{"compound": "MgZnNa2F6", "space_group": "Fm-3m", "method": "DFT (LDA)", "cell volume per atom [Å³ per atom]": 12}
{"compound": "TlMgGaO4", "space_group": "R3m", "method": "DFT (r2SCAN)", "E_above_hull [meV per atom]": 43, "cohesive energy per atom [eV atom⁻¹]": 4.43, "density [g/cc]": 7.05, "formation energy E_f calculated with spin–orbit coupling (SOC) [eV atom⁻¹]": -1.844}
{"compound": "NaPu(SO4)2", "space_group": "I-4", "method": "DFT (r2SCAN)", "c-axis hole effective mass [m0]": 28}
{"compound": "BaMnTeO6", "space_group": "P312", "system": "T = 600 K", "method": "r²SCAN+U", "phononic part of the thermal conductivity [W/(m K)]": 4.0, "k_L (no isotope scattering) [W/(m K)]": 4.0, "polycrystalline lattice thermal conductivity (100 nm grain size) [W/(m K)]": 3.3, "thermal diffusivity of the lattice [mm²/s]": 1.5, "constant-volume heat capacity [MJ/(m³ K)]": 2.59, "heat-capacity-weighted anharmonic phonon linewidth as a percentage of frequency": 2.0}
{"compound": "TiVSnC", "space_group": "P63mc", "method": "DFT (PBEsol)", "shear modulus [GPa]": 93, "elastic modulus [GPa]": 232}
{"compound": "PbFe2(SeO3)4", "space_group": "P1", "method": "r²SCAN+U", "Se 4p orbital occupancy per atom": 2.1, "occupied Se 4p band center relative to the valence band maximum [eV]": -5.05, "O 2p orbital occupancy per atom": 4.9, "occupied O 2p band center relative to the valence band maximum [eV]": -3.03}
{"compound": "ZnGaAsS", "space_group": "R3m", "system": "T = 600 K", "method": "DFT (r2SCAN)", "cubic anharmonic force as a percentage of the harmonic force at classical thermal displacements": 24, "Γ_4ph as a percentage of Γ_total for heat-carrying phonons": 18, "percentage contribution of tunneling to thermal conductivity": 2}
{"compound": "Bi2AlCrO6", "space_group": "R3", "system": "at 300 K", "method": "r²SCAN+U", "median free path of the heat carriers [nm]": 61, "median group speed of heat-conducting phonon modes [km s⁻¹]": 2.8, "median relaxation time of heat-carrying phonons [ps]": 21}
{"compound": "NH4NaPO3F·H2O", "space_group": "Pc", "method": "r²SCAN+rVV10", "electron effective mass parallel to the layers [m0]": 0.52, "m*_DOS (electrons) [m0]": 0.52, "CB effective density of states at room temperature [per cm³]": 9.4e+18, "gap to the next-higher conduction band [eV]": 1.73, "effective hole mass [m0]": 24, "in-plane hole effective mass [m0]": 21}
{"compound": "NiTeO4", "space_group": "Imma", "method": "r²SCAN+U", "E_above_hull [meV per atom]": 169, "density [g/cc]": 5.29, "formation energy E_f calculated with spin–orbit coupling (SOC) [eV atom⁻¹]": -1.039}
{"compound": "chalcopyrite MgSnAs2", "space_group": "I-42d", "method": "PBEsol, with the gap widened to HSE06's", "electronic dielectric constant with a scissor shift to the HSE06 band gap": 9.5, "static relative permittivity ε_r with the bandgap opened to match HSE06": 11.9}
{"compound": "Ta2MoWCo8", "space_group": "P-4m2", "method": "vdW-DF3-opt1", "cell volume per atom [Å³ per atom]": 12}